DFT results

Task: estimate the r2SCAN meta-GGA result for Zn2Mg2SeTe3 (R3m) (+1% uniaxial strain along [11-20]).
Answer: lowest optical phonon frequency at Γ (imaginary shown as negative) 32.07 1/cm

Task: estimate the r²SCAN with HSE06 band edges result for Cl on O's site in Ba2GeO4 (P21/c) (site 4e at 0.3 0.51 0.07, in the growth that favours it most).
Answer: formation energy at the VBM for charge state 0 3.34 eV and formation energy at the VBM for charge state -1 7.36 eV

Task: estimate the r2SCAN meta-GGA result for Rh6ZnAs4 (P-6m2).
Answer: density of states at the Fermi level 0.39 per eV per atom

Task: estimate the r2SCAN meta-GGA result for LaFe2SiN (Cmcm, #63).
Answer: density of states at the Fermi level 0.085 per eV per atom

Task: estimate the r2SCAN meta-GGA result for InPS4 (I-4, #82).
Answer: energy separation ΔE to the next valence band 0.40 eV

Task: estimate the r2SCAN meta-GGA result for ScVGe (I4/mmm, #139).
Answer: ρλ product along the least favorable axis 64.6 ×10⁻¹⁶ Ω m²

Task: estimate the r²SCAN+U result for MnInTeO6 (Pc, #7).
Answer: stiffness coefficient c46 -20.8 GPa

Q: What does r2SCAN meta-GGA give for LiTaSe3 (R3c, #161) (remark: doubtful: the cells may differ in a second way, such as a distortion that only some of them made, so their differences needn't come from the stated change)?
A: The theoretical electronic band gap is 0.97 eV.

Q: What does SG4 give for BaV2F12 (P1) (remark: doubtful: it includes the strain energy of another functional's geometry)?
A: The heat of formation is -2.92 eV/atom.

Q: What does r2SCAN meta-GGA give for YRu4B4(101) surface (I4_1/acd, #142) (B-terminated, with Ru beneath)?
A: The workfunction is 4.34 eV.

Q: What does r2SCAN meta-GGA give for Y5Sn3 (P6_3/mcm, #193)?
A: The spin contribution to the total magnetic moment with SOC is 0.58 μB per formula unit.

Q: What does r2SCAN meta-GGA give for Sc2Pd4Au3 (C2/m, #12)?
A: The imaginary part of the dielectric constant due to interband transitions at 3 eV is 16 and the imaginary part of the dielectric constant due to interband transitions at 5 eV is 6.7.